Within r2SCAN, Co2Ir5Zn [P-6m2] is found to have a bulk elastic modulus of 291 GPa.

Within r2SCAN+U, the (10-10) surface of Mg2VO3 [P-3m1] (ending in MgO over VO, from the bulk band edges) is found to have a surface electron affinity of 1.6 eV.

Within r2SCAN, a neutral H interstitial in RbK3Cu2As2 [Pm] (32-atom cell) is found to have a maximum atomic displacement in the host lattice of 0.226 Å.

Within r2SCAN, the (100) surface of Co5NiAl6 [P2/m] (12.0 Å film) is found to have an electron work function of 4.9 eV.

Within HSE06, Zr2AuP [Amm2] is found to have a formation energy of -0.9 eV/atom.

a film of K2PtS2(011) on tetragonal BaTiO3(100) was studied in r2SCAN+rVV10 with HSE06 band edges, where its hole barrier from K2PtS2 into BaTiO3 equals 2.44 eV and its electron barrier from BaTiO3 into K2PtS2 equals 1.56 eV.

Zr4PtB6 [Cmmm, no. 65] was studied in r2SCAN, where its bulk elastic modulus equals 226 GPa.

AgIn5Se8(001) covered by NbAu2(11-20) was studied in r2SCAN+rVV10 with HSE06 band edges (remark: this method failed a lab check: a barrier's change between two metals on one substrate), where its n-type Schottky barrier height equals 0.395 eV and its p-type Schottky barrier height equals 0.786 eV.

Ni2CuAuSe8 [C2/m, no. 12] was studied in PBEsol, where its density of electronic states g(E) within roughly 0.4 eV on either side of the Fermi level equals 0.478 states/eV per atom.

Within r2SCAN, the (100) surface plane of ZnBeS2 [Pna21, no. 33] (ZnBeS2 termination above ZnBeS2, from the bulk band edges) is found to have a surface electron affinity of 2.5 eV.

Within r2SCAN+U, CuFeAsO6 [C2/c, no. 15] is found to have a shortest Fe–O bond length of 1.81 Å, a shortest As–O bond length of 1.82 Å and a shortest Cu–O bond length of 2.00 Å.

Within PBEsol, AuAg4 [I4/m, no. 87] (under 2.5 GPa pressure) is found to have a min. optical phonon freq. at Γ (imag. as negative) of 97.56 cm⁻¹.

PrPd2Si2 [I4/mmm, no. 139] was studied in r2SCAN, where its Pr 5d PDOS per atom integrated over occupied states equals 2.2, its Pr 5d-band center vs. E_F (occupied states) equals -2.49 eV, its Pd 4d PDOS per atom integrated over occupied states equals 9.3, its Pd 4d-band center vs. E_F (occupied states) equals -3.72 eV, its Si 3p PDOS per atom integrated over occupied states equals 2.9 and its Si 3p-band center vs. E_F (occupied states) equals -3.33 eV.

Ba2MgB2S6 [C2/m, no. 12] was studied in r2SCAN, where its m_e*[010] equals 0.47 m₀, its effective mass of electrons at an angle of 23° to the normal of the ab plane equals 1.0 m₀ and its m_e* along [10−1] equals 1.6 m₀.

C30H25BBr3N6Tl [R3, no. 146] was studied in r2SCAN+rVV10, where its C 2p PDOS per atom integrated over occupied states equals 2.8, its occupied C 2p band center relative to the valence band maximum equals -4.65 eV, its N 2p PDOS per atom integrated over occupied states equals 3.3, its occupied N 2p band center relative to the valence band maximum equals -4.61 eV, its H 1s PDOS per atom integrated over occupied states equals 0.7 and its occupied H 1s band center relative to the valence band maximum equals -5.22 eV.

The (01-111) surface plane of tantalum diselenide [R-3m, no. 166] (Se termination above Se, Ta and Se) was studied in r2SCAN+rVV10, where its surface energy equals 0.4 J/m^2.

Within r2SCAN with HSE06 band edges, interstitial H in BaSr2MgSi2O8 [P-3m1] (in the growth that favours it most) is found to have a charge-state +1 formation energy (E_F at the VB maximum) of -2.18 eV and a charge-state -1 formation energy (E_F at the VB maximum) of 6.71 eV.

Within r2SCAN, La2MnNi2 [Immm] is found to have a shortest Mn–Ni bond length of 2.55 Å and a shortest La–Ni bond length of 2.92 Å.

aluminium oxide [Pbcn, no. 60] (at T = 600 K) was studied in r2SCAN, where its lattice thermal conductivity (κ_l) along [100] equals 9.2 W m-1 K-1, its b-axis lattice thermal conductivity equals 11 W m-1 K-1 and its c-axis lattice thermal conductivity equals 9.4 W m-1 K-1.

Within r2SCAN, Pb substituting for Ta in TaNbW4 [P-3m1] (1 in 6) is found to have a unit cell dimension a of 4.541 Å, a unit-cell edge length c of 5.581 Å, an avg. dopant–NN distance (8 neighbors) of 2.844 Å and a ΔV/V (per-atom volumes) of 0.967 %.

FrPd2Sb [Pmmn, no. 59] was studied in r2SCAN+rVV10, where its L* value equals 66, its CIELAB a* (+ red, − green) equals 8, its CIE b* equals -3 and its metric chroma C*_ab equals 8.

Within r2SCAN with HSE06 band edges, a Zn vacancy defect in Mg5ZnO6 [C2/m, no. 12] (in the growth limit that most favours this defect) (remark: further charges may be stable) is found to have an energy of defect formation with the Fermi level at the gap centre of 0.62 eV.

delta-AuSn [P63/mmc] (-2% biaxial strain in the (0001) plane) was studied in PBEsol+D3(BJ), where its density of electronic states g(E) within roughly 0.2 eV on either side of the Fermi level equals 0.336 states/eV per atom, its mean Fermi velocity ⟨v_F⟩ equals 11.24 10⁵ m/s and its average of the two in-plane principal stresses (tension taken as positive) equals -3.524 GPa.

Within AM05, the (11-20) surface plane of CaAuSb [P63mc, no. 186] (film thickness 7.0 Å) is found to have a calculated energy gap of 0.3 eV.